{"compound": "MnInO3", "space_group": "P63/mmc", "method": "r2SCAN+U", "O 2p orbital occupancy per atom": 5.0, "band center ε_2p − E_VBM of occupied O states [eV]": -3.84}
{"compound": "Cs4Pt2S2TeSe", "space_group": "Cm", "system": "at 8 GPa", "method": "TASK", "calculated band gap [eV]": 1.57}
{"compound": "amorphous Ga2O3/In2O3-doped ZnO (13 mol% Ga2O3 and 5.3 mol% In2O3)", "method": "r2SCAN+rVV10", "remark": "a learned potential made the glass", "harmonic vibrational heat capacity per unit mass at 100 K [kJ/(kg K)]": 0.227, "harmonic vibrational heat capacity per unit mass at 150 K [kJ/(kg K)]": 0.319, "harmonic vibrational heat capacity per unit mass at 200 K [kJ/(kg K)]": 0.389, "harmonic vibrational heat capacity per unit mass at 250 K [kJ/(kg K)]": 0.440, "harmonic vibrational heat capacity per unit mass at 300 K [kJ/(kg K)]": 0.476, "harmonic vibrational heat capacity per unit mass at 400 K [kJ/(kg K)]": 0.522}
{"compound": "C2/c CaGa4O7(100) on P42/mnm FeF2(101)", "method": "r2SCAN+rVV10 with HSE06 band edges", "valence band step from FeF2 to CaGa4O7 [eV]": -2.32, "conduction band step from FeF2 to CaGa4O7 [eV]": -1.54}